Computed values

Task: estimate the EAM (force field) result for the Pd-Cu-Ag-Au compound PdCuAgAu5 in C2/c.
Answer: cell volume V 513.0 Å³, number of formula units Z 4 and volume per atom 16.03 Å³

Q: What does PET-MAD-S 1.6 (machine-learned potential) give for Ca8Ni3Pt in Pm?
A: The cell volume V is 354.5 Å³, the number of formula units Z is 1 and the volume per atom is 29.54 Å³.

Q: What does r2SCAN+rVV10 give for CsNi5Ge3 in P4/mmm?
A: The cell volume V is 150.8 Å³ and the number of formula units Z is 1.

Q: What does PET-OMat-S (machine-learned potential) give for Al3 As1 Bi1 Sb1 in P3m1?
A: The cell volume V (Z = 1) is 173.7 Å³ and the volume per atom is 28.94 Å³.

Task: estimate the GGA-PBE result for CaTiN2 in P4/nmm.
Answer: cell volume V 109.1 Å³, number of atoms in the cell 8 and volume per atom 13.64 Å³

Task: estimate the GGA-PBEsol result for chalcopyrite zinc silicon diarsenide in I-42d.
Answer: cell volume V 340.6 Å³, number of formula units Z 4 and volume per atom 21.29 Å³

Task: estimate the WC result for dilithium peroxide in C2/m.
Answer: cell volume V 72.54 Å³ and number of atoms in the cell 8

Task: estimate the r2SCAN+U result for Ni17Rh2O20 (nickel rhodium oxide) in P-1.
Answer: cell volume V 368.9 Å³ and number of formula units Z 1

Q: What does r²SCAN give for O1 Rb2 Sb2 Se3 in P1?
A: The cell volume V (Z = 1) is 274.1 Å³.

Task: estimate the HSEsol result for Cl4 S2 Se2 Ti3 in P2/m.
Answer: cell volume V (11 atoms) 254.8 Å³

Q: What does r²SCAN give for magnesium monoxide?
A: The cell volume V (Z = 4) is 73.81 Å³.

Q: What does r²SCAN give for the Hf-Fe-Pd compound HfFe4Pd in F-43m?
A: The cell volume V is 328.4 Å³ and the number of formula units Z is 4.